Simulation summary

| Crystal | Space group | Functional | Result |
|---|---|---|---|
| cobalt monosilicide | C2/m | LDA | unit-cell volume 180.2 Å³; number of formula units Z 8 |
| Sr2RhIrAl4 | Amm2 | r2SCAN | cell volume 354.4 Å³; number of atoms in the cell 16 |
| Ge2AsSe2 | R-3m | r2SCAN+rVV10 | volume of the conventional unit cell (hexagonal axes, 30 atoms) 699.6 Å³ |
| CuAg2TaSSe3 | Cm | PET-OMat-S+D3(BJ) (machine-learned potential) | volume of the unit cell 405.8 Å³; number of formula units Z 2 |
| Sr2Rh4AuSn3 | P-4m2 | r2SCAN | cell volume (Z = 1) 217.8 Å³ |
| Sc2Y | P6/mmm | OFR2 | conventional cell volume 80.22 Å³; number of atoms in the cell 3 |
| Mg2CrF6 | Pmn21 | r2SCAN+rVV10 | cell volume (Z = 2) 208.3 Å³ |
| Dy2Fe2Zn | Fdd2 | PBE | cell volume V 759.2 Å³; number of formula units Z 8; volume per atom 18.98 Å³ |
| Th2N2S | P-3m1 | CHGNet 0.3.0 (machine-learned potential) | unit cell volume 98.68 Å³; number of formula units Z 1; volume per atom 19.74 Å³ |
| VFe5Ga2 | I41/amd | PBE | volume of the unit cell (32 atoms) 371.2 Å³ |
| Rh2Sn3Si | Fmm2 | PBEsol | volume of the unit cell 433.0 Å³; number of formula units Z 4; volume per atom 18.04 Å³ |
| FePdNi | Imm2 | EAM (force field) | volume of the conventional unit cell (Z = 2) 75.77 Å³; volume per atom 12.63 Å³ |